Task: estimate the rev-vdW-DF2 result for marcasite-type RuSb2 (Pnnm, orthorhombic).
Answer: volume of the unit cell 134.2 Å³ and number of atoms in the cell 6

Q: What does r²SCAN give for cubic RuTh (Pm-3m, cubic)?
A: The volume of the unit cell is 44.72 Å³, the number of atoms in the cell is 2 and the volume per atom is 22.36 Å³.

Task: estimate the r²SCAN result for orthorhombic In3Ni2Sc4Si (Amm2, orthorhombic).
Answer: volume of the unit cell (Z = 10) 1921 Å³

Q: What does GGA-PBE give for orthorhombic PtRuTaTi (Pmmm, orthorhombic)?
A: The volume of the unit cell (Z = 1) is 63.00 Å³.

Task: estimate the BEEF-vdW result for trigonal CSc6Sn2 (P-3m1, trigonal).
Answer: volume of the unit cell (Z = 1) 187.3 Å³

Q: What does r²SCAN give for Y5Ta2O12 (C2/m)?
A: The volume of the unit cell (38 atoms) is 509.6 Å³.

Q: What does SevenNet-l3i5 (machine-learned potential) give for Sr2AuCu (Fm-3m)?
A: The volume of the unit cell is 450.6 Å³ and the number of formula units Z is 4.

Task: estimate the r²SCAN result for HfIr2Pt (Cmmm).
Answer: volume of the unit cell (Z = 2) 124.0 Å³

Q: What does PET-OMat-S (machine-learned potential) give for rhombohedral C2N3Zr5 (R-3m, rhombohedral)?
A: The volume of the unit cell (hexagonal axes, Z = 3) is 375.8 Å³.

Q: What does r²SCAN+U give for NiPd2F9 (P321)?
A: The volume of the unit cell is 153.8 Å³ and the number of formula units Z is 1.

Task: estimate the GGA-PBEsol result for tetragonal FeI4Na (I-4, tetragonal).
Answer: volume of the unit cell (12 atoms) 512.2 Å³

Task: estimate the r²SCAN result for orthorhombic AsBiO4Y4 (Cmmm, orthorhombic).
Answer: volume of the unit cell (20 atoms) 384.1 Å³